According to PET-OMat-S (machine-learned potential), trigonal Sb8Se3Te (P3m1) has a volume of the unit cell of 357.6 Å³ and a number of formula units Z of 1.